Simulation summary

Q: What does r2SCAN+D3(BJ) give for ScCl3 [R-3]?
A: The unit cell volume (hexagonal axes) is 612.8 Å³, the number of atoms in the cell is 24 and the volume per atom is 25.54 Å³.

Q: What does DFT-PBE give for rhombohedral CdHgS2 [R3m, #160]?
A: The unit cell volume (hexagonal axes) is 317.6 Å³, the number of formula units Z is 3 and the volume per atom is 26.47 Å³.

Task: estimate the DFT-r2SCAN result for chalcopyrite CuGaTe2.
Answer: unit cell volume (Z = 4) 437.3 Å³

Task: estimate the PET-OMat-S (machine-learned potential) result for Nb2Co3Si [P63/mmc].
Answer: unit cell volume (12 atoms) 154.3 Å³

Task: estimate the BLYP result for tetragonal CaSrZr2O6 [P4/mmm, #123].
Answer: unit cell volume 147.3 Å³ and number of formula units Z 1

Q: What does DFT-PBEsol give for orthorhombic Cu2AlGaO4 [Imm2, #44]?
A: The unit cell volume (32 atoms) is 333.3 Å³ and the volume per atom is 10.42 Å³.

Task: estimate the DFT-PBEsol result for rhombohedral La6Li6BiSb7 [R3, #146].
Answer: unit cell volume (hexagonal axes, Z = 3) 1461 Å³

Task: estimate the MS2 result for hexagonal Ta6GaSi [P-6m2, #187].
Answer: unit cell volume (8 atoms) 133.7 Å³

Task: estimate the CHGNet 0.3.0 (machine-learned potential) result for HfWO5 [I4mm].
Answer: unit cell volume 273.0 Å³ and number of formula units Z 2

Task: estimate the DFT-PBEsol result for trigonal SrGaSiH [P3m1, #156].
Answer: unit cell volume (4 atoms) 72.07 Å³

Task: estimate the DFT-PBEsol result for orthorhombic Fe3Co2PdNi6 [Pmm2, #25].
Answer: unit cell volume 131.8 Å³ and number of formula units Z 1

Q: What does MACE-MPA-0 (machine-learned potential) give for tetragonal KBiTi2O6 [P4/mmm, #123]?
A: The unit cell volume (10 atoms) is 121.2 Å³ and the volume per atom is 12.12 Å³.